Simulation summary

With SevenNet-0 (machine-learned potential), we obtain for ordered Sn$_{0.2}$Ge$_{0.4}$Si$_{0.4}$ [Imm2] a Debye characteristic temperature from elastic data of 255.4 K.
Calculations on ZrNbC [P3m1] (1 + 1 superlattice) with PET-OMat-S (machine-learned potential) yield a Debye characteristic temperature from elastic data of 372.5 K.
Calculations on Li$_{2}$AlInSe$_{4}$ [I$\bar{4}$] with HSE06 hybrid DFT yield a Debye characteristic temperature from elastic data of 239.8 K.
With MACE-MPA-0 (machine-learned potential), we obtain for BaCdCu$_{2}$O$_{4}$ [Cmmm] a Debye characteristic temperature from elastic data of 317.9 K.
Calculations on Mg$_{2}$BeCd$_{3}$Te$_{6}$ [P3m1] with DFT (PBEsol) yield a Debye characteristic temperature from elastic data of 175.0 K.
Calculations on Ti$_{2}$Au$_{2}$AlIn [P$\bar{4}$m2] with r2SCAN meta-GGA yield a Debye characteristic temperature from elastic data of 305.3 K.
With DFT (PBEsol), we obtain for RbAuS$_{2}$ [Cmcm] a Debye characteristic temperature from elastic data of 134.4 K.
Calculations on Ba$_{2}$SnPbO$_{6}$ [C2/m] with DFT (PBEsol) yield a Debye characteristic temperature from elastic data of 323.5 K.
With DFT (PBEsol), we obtain for NiCuAl [Amm2] a Debye characteristic temperature from elastic data of 437.3 K.
Calculations on Hf$_{5}$Fe$_{4}$Al [P4/mmm] with DFT-LDA yield a Debye characteristic temperature from elastic data of 296.3 K.
Calculations on Ag2MgCl2Br2 [Cmmm] with r2SCAN meta-GGA yield a Debye characteristic temperature from elastic data of 174.6 K.
In the lab, PbF2 (phase not stated) shows a Debye temperature of 225 K (single crystal). With PET-OMAD-S (machine-learned potential), we obtain for alpha-PbF$_{2}$ [Pnma] a Debye characteristic temperature from elastic data of 174.6 K.
Calculations on Sc$_{5}$SiSeS$_{3}$ [Cm] with PET-MAD-S 1.6 (machine-learned potential) yield a Debye characteristic temperature from elastic data of 497.0 K.
Calculations on YAgSe$_{2}$ [P$\bar{3}$m1] with DFT (PBEsol) yield a Debye characteristic temperature from elastic data of 219.0 K.
With DFT (PBEsol), we obtain for InBN$_{2}$ [P$\bar{4}$m2] a Debye characteristic temperature from elastic data of 650.7 K.
With HSE06 hybrid DFT, we obtain for ZrRhPdAu [Pmmm] a Debye characteristic temperature from elastic data of 353.3 K.